When tetragonal WMg₃N₄ [I4̄2m] is calculated with r2SCAN+rVV10, the conventional cell volume is 205.3 Å³ and the number of atoms in the cell is 16.
When monoclinic VP₄O₁₂ [C2/c] is calculated with r2SCAN+U, the conventional cell volume (Z = 4) is 869.0 Å³.
When K5NaP2 [P63/mmc] is calculated with r2SCAN+rVV10, the conventional cell volume is 555.0 Å³, the number of formula units Z is 2 and the volume per atom is 34.69 Å³.
We ran HSEsol on La3Al2In4 [C2/m] and found that its conventional cell volume (Z = 2) is 467.6 Å³.